Simulation summary

[HSE06 hybrid DFT] cubic Sc2O3 in Ia-3, Al on Sc's site: spin magnetic moment in the +1 charge state = 1 μ_B, spin magnetic moment in the 0 charge state = 0 μ_B, spin magnetic moment in the -1 charge state = 1 μ_B
[HSE06 hybrid DFT] ordered Hf0.5Zr0.5O2 in Pc, defect pair of substitutional Ta on the Hf site and substitutional Sr on the Hf site, modeled as an ordered alloy (remark: the host may rearrange around Sr_Hf–Ta_Hf(+1)): spin magnetic moment in the +1 charge state = 0 μ_B